- Ru$_3$ScC (space group Pm$\bar{3}$m, no. 221): Meep, on r2SCAN wire-grid polarizer extinction ratio at 365 nm 44.5 dB, transmission of the wire grid at 365 nm 62 %
- Ga$_2$IrRuCa (space group P4/nmm, no. 129): r2SCAN magnitude of m$_s$(Ru) with SOC 1.03 μB, net μ$_{spin}$ (SOC) 1.03 μB per formula unit
- Sn (space group P6/mmm): r2SCAN+rVV10 ρ$_{calc}$ 7.29 g/cm3, cohesive energy of the solid 3.39 eV atom⁻¹, Fermi-level density of states 0.464 per eV per atom; vs lab value: Sn (I41/amd): cohesive energy = 3.14 eV per atom (0 K); Sn (β (white), I41/amd): density = 7290 kg/m³ (293 K)
- Pt$_2$Zr$_4$N (space group Fd$\bar{3}$m, no. 227): r2SCAN modulus of rigidity 77 GPa, Young's modulus 203 GPa